Na2BeSnP2 (space group P3m1, #156) was studied in HSE, where its volume of the unit cell (6 atoms) equals 127.9 Å³.
Within GGA-PBEsol, Sr2Mn2SnO8 (space group C2/m, #12) is found to have a volume of the unit cell (26 atoms) of 342.2 Å³.
PtI2 (space group Pnma, #62) was studied in r2SCAN+D4, where its cell volume (12 atoms) equals 430.3 Å³ and its volume per atom equals 35.86 Å³.
Within GGA-PBEsol, B13N2 (space group R-3m) is found to have a cell volume V (hexagonal axes) of 320.1 Å³, a number of atoms in the cell of 45 and a volume per atom of 7.114 Å³.
Be2Si2P3Bi (space group C2) was studied in SCAN+rVV10, where its unit cell volume (Z = 2) equals 296.9 Å³.
Sr8Ni4O15 (space group Pmmm, #47) was studied in r2SCAN+U, where its conventional cell volume equals 358.3 Å³ and its number of formula units Z equals 1.
LuY2C6 (space group I4/mmm, #139) was studied in r²SCAN, where its unit-cell volume equals 243.5 Å³ and its number of atoms in the cell equals 18.
Ga2Te3 (space group Cc, #9) was studied in HSE06+D3, where its cell volume (20 atoms) equals 592.4 Å³.
Sm2Zr3F16 (space group P422, #89) was studied in r²SCAN, where its unit cell volume equals 270.5 Å³, its number of formula units Z equals 1 and its volume per atom equals 12.88 Å³.
Sc2AlBN4 (space group Cm, #8) was studied in PET-OMAD-S (machine-learned potential), where its unit cell volume equals 176.0 Å³ and its number of atoms in the cell equals 16.
Cs4CoS4 (space group P-42_1c, #114) was studied in r²SCAN, where its unit-cell volume equals 664.9 Å³ and its number of formula units Z equals 2.
Within r2SCAN+rVV10, Cs2TaI4Cl2 (space group C2/m, #12) is found to have a volume of the conventional unit cell (Z = 2) of 696.2 Å³.
Within r2SCAN+rVV10, Nd2CdTe4 (space group Fd-3m, #227) is found to have a volume of the conventional unit cell (Z = 8) of 2092 Å³.
Within r²SCAN, Hf6Sn2O (space group Fm-3m, #225) is found to have a unit cell volume (Z = 4) of 697.0 Å³ and a volume per atom of 19.36 Å³.
Y2Ir2In (space group Immm, #71) was studied in LDA, where its volume of the conventional unit cell (Z = 2) equals 204.7 Å³.
Co2GeO5 (space group C2/c) was studied in r2SCAN+U, where its unit-cell volume equals 1410 Å³ and its number of atoms in the cell equals 160.
Within r²SCAN, PdSc7B24O48 (space group P1, #1) is found to have a volume of the unit cell (Z = 1) of 903.2 Å³.
Within GGA-PBEsol, Mg4TiAg (space group P4/mmm, #123) is found to have a unit cell volume of 116.5 Å³ and a number of atoms in the cell of 6.
Within rVV10, Ni2CuAgC8N8 (space group Amm2, #38) (remark: doubtful) is found to have a volume of the conventional unit cell (40 atoms) of 637.8 Å³.
MgBe4Te5 (space group I-4m2, #119) was studied in r2SCAN+rVV10, where its cell volume V equals 487.4 Å³ and its number of atoms in the cell equals 20.
C28H10F8S4 (space group P2_1/c, #14) was studied in r2SCAN+D3(BJ), where its conventional cell volume equals 1127 Å³ and its number of atoms in the cell equals 100.
Within GGA-PBE, kagome metal CsTi3Bi5 is found to have a volume of the unit cell (Z = 1) of 292.7 Å³.
Ta3S2 (space group I4/mmm) was studied in r²SCAN, where its volume of the unit cell (Z = 2) equals 180.6 Å³.
ordered GeZr0.5Ti0.5O4 (space group I-4, #82) was studied in SevenNet-0+D3(BJ) (machine-learned potential), where its cell volume equals 243.5 Å³, its number of atoms in the cell equals 24 and its volume per atom equals 10.15 Å³.